Calculated properties

Formula & Space group & Functional & Result \\
\hline
LiVSSe & Cm & GGA-PBEsol & unit cell volume (Z = 2) 126.8 Å³ \\
Al$_{5}$Ga$_{3}$P$_{4}$As$_{4}$ & Cm, monoclinic & r2SCAN+D4 & cell volume 700.7 Å³; number of atoms in the cell 32 \\
FrLuO2 & P63/mmc & r²SCAN & volume of the unit cell (Z = 2) 147.6 Å³; volume per atom 18.45 Å³ \\
Sr$_{3}$CaCl$_{8}$ (strontium calcium chloride) & Pm$\bar{3}$m, cubic & TPSS & cell volume V 336.0 Å³; number of formula units Z 1 \\
ordered Mg$_{0.75}$Zn$_{0.25}$O & R$\bar{3}$m, rhombohedral & r²SCAN & cell volume V (hexagonal axes, 24 atoms) 224.8 Å³ \\
GaYN$_{2}$ (gallium yttrium nitride) & R3m, rhombohedral & GGA-PBE & cell volume (hexagonal axes, Z = 3) 181.7 Å³; volume per atom 15.14 Å³ \\
orthorhombic ordered Zn$_{0.5}$Cd$_{0.5}$S$_{0.25}$Se$_{0.25}$Te$_{0.5}$ & Pmm2 & GGA-PBEsol & conventional cell volume (8 atoms) 215.1 Å³ \\
Ni-Cu-In compound NiCu$_{5}$In$_{2}$ & P4/mmm, tetragonal & r²SCAN & volume of the conventional unit cell (8 atoms) 108.7 Å³ \\